{"formula": "CoPt2Cu", "sg": "R-3m", "xc": "r²SCAN + spin-orbit coupling", "spin magnetization [T]": 0.51}
{"formula": "Na2Li2HfO4", "sg": "C2/m", "xc": "r²SCAN+D3(BJ)-ATM", "calculated minimum direct band gap [eV]": 3.862}
{"formula": "BaMg2Zn2", "sg": "I4/mmm", "xc": "r²SCAN", "L* (CIELAB colour)": 86, "redness (a*)": -2, "b*": 3, "CIE 1976 a,b chroma": 4}
{"formula": "TiRu(110) [Pm-3m] on a Ti2N(210) [P42/mnm] substrate", "xc": "r²SCAN+rVV10", "separation work [J/m2]": 4.03, "shortest nearest-neighbour distance across the interface [Å]": 2.18, "ΔΦ (film relative to the substrate) [eV]": 0.538}
{"formula": "ordered Mg0.5Zn0.5S", "sg": "Pna21", "case": "(110) surface, ZnS termination above MgS, from the bulk band edges", "xc": "r²SCAN", "CBM depth below vacuum [eV]": 3.05}
{"formula": "PbGe2O6", "sg": "Pbcn", "xc": "r²SCAN", "shear modulus G [GPa]": 89, "Young's modulus E [GPa]": 231}
{"formula": "Ca2NiTiO6", "sg": "R-3", "xc": "r²SCAN+U", "effective mass of holes in the a–b plane [mₑ]": 2.4, "hole effective mass along c [mₑ]": 4.0}
{"formula": "Li2SrGeO2S2", "sg": "C2", "xc": "r²SCAN", "mean Bader basin volume V_Bader of Li [Å³]": 3.3, "mean Bader basin volume V_Bader of Sr [Å³]": 19.3, "mean Bader basin volume V_Bader of Ge [Å³]": 10.2, "mean Bader basin volume V_Bader of O [Å³]": 18.0, "mean Bader basin volume V_Bader of S [Å³]": 33.8}